Calculations on Ta₃GeC (space group Cmcm, #63) with r²SCAN yield a colour CIELAB (L*) of 77, a colour CIELAB (a*) of 3, a colour CIELAB (b*) of 3 and a colour CIELAB (C*) of 4.
Calculations on Er₂RhSi₃ (space group P6₃/mmc, #194) with r²SCAN yield a colour CIELAB (L*) of 76, a colour CIELAB (a*) of 1, a colour CIELAB (b*) of 4 and a colour CIELAB (C*) of 4.
With r²SCAN, we obtain for BaCaMg₂ (space group P4/mmm, #123) a colour CIELAB (L*) of 80, a colour CIELAB (a*) of -3, a colour CIELAB (b*) of -3 and a colour CIELAB (C*) of 4.
With r²SCAN, we obtain for Sc3Cu2Au (space group P-3m1) a colour CIELAB (L*) of 65, a colour CIELAB (a*) of 15, a colour CIELAB (b*) of 8 and a colour CIELAB (C*) of 17.